{"formula": "zincblende Ge₀.₅Si₀.₅", "sg": "F4̄3m, cubic", "case": "Fe_Si", "xc": "r2SCAN with HSE06 band edges", "remark": "further charges may be stable", "(0/1-) acceptor level above the valence band [eV]": 0.68, "(0/1-) acceptor level below the conduction band [eV]": 0.42}
{"formula": "ordered RbSbSe₁.₅S₀.₅", "sg": "P1, triclinic", "case": "V_Se, 1a (0.93, 0.46, 0.93)", "xc": "r2SCAN+rVV10 with HSE06 band edges", "remark": "further charges may be stable", "(2+/1+) double donor level above the valence band [eV]": 0.58, "(2+/1+) double donor level below the conduction band [eV]": 1.56, "(1+/0) donor level above the valence band [eV]": 0.77, "(1+/0) donor level below the conduction band [eV]": 1.37}
{"formula": "BiMg₂O₂(PO₄)", "sg": "Pnma, orthorhombic", "case": "Ho_Bi", "xc": "r2SCAN with HSE06 band edges", "remark": "4f levels left out", "(1+/0) donor level above the valence band [eV]": 1.02, "(1+/0) donor level below the conduction band [eV]": 4.06}
{"formula": "Sr5Ge2N6", "sg": "C2/c", "case": "interstitial Ge", "xc": "DD-RSH-CAM", "(4+/2+) transition level above the valence band [eV]": 1.37, "(4+/2+) transition level below the conduction band [eV]": 1.66, "(2+/0) transition level above the valence band [eV]": 2.18, "(2+/0) transition level below the conduction band [eV]": 0.86, "(0/1-) acceptor level above the valence band [eV]": 2.26}
{"formula": "Sr₃SbBO₃", "sg": "P6₃/mmc, hexagonal", "case": "V_Sb", "xc": "hybrid DFT (HSE06)", "(2+/1+) double donor level above the valence band [eV]": 0.84, "(2+/1+) double donor level below the conduction band [eV]": 2.08, "(1+/0) donor level above the valence band [eV]": 2.54, "(1+/0) donor level below the conduction band [eV]": 0.38, "(0/1-) acceptor level above the valence band [eV]": 2.89, "(0/1-) acceptor level below the conduction band [eV]": 0.03}
{"formula": "CsAs₂Se₃", "sg": "Pnma, orthorhombic", "case": "I_Se, crystallographic site 4c, frac. coords. [0.09, 0.25, 0.59]", "xc": "r2SCAN+rVV10 with HSE06 band edges", "(1+/0) donor level above the valence band [eV]": 1.21, "(1+/0) donor level below the conduction band [eV]": 0.87, "(0/1-) acceptor level above the valence band [eV]": 1.35, "(0/1-) acceptor level below the conduction band [eV]": 0.73}
{"formula": "HfZrO4", "sg": "Pc", "case": "W on Hf's site next to a vacancy of Hf, an ordered alloy", "xc": "DFT (r2SCAN)", "remark": "W_Hf–v_Hf(-5) may not be converged; some electrons of W_Hf–v_Hf(-7) may be the host's own; W_Hf–v_Hf(-7) may not be converged; W_Hf–v_Hf can rearrange into a lower defect; a level of W_Hf–v_Hf may be missing", "(5-/7-) transition level above the valence band [eV]": 4.45}
{"formula": "SrSeO3", "sg": "P21/m", "case": "Ni on Sr's site", "xc": "hybrid DFT (HSE06)", "(1+/0) donor level above the valence band [eV]": 0.14, "(1+/0) donor level below the conduction band [eV]": 5.00, "(0/1-) acceptor level above the valence band [eV]": 3.87, "(0/1-) acceptor level below the conduction band [eV]": 1.28, "(1-/2-) double acceptor level above the valence band [eV]": 4.68, "(1-/2-) double acceptor level below the conduction band [eV]": 0.47}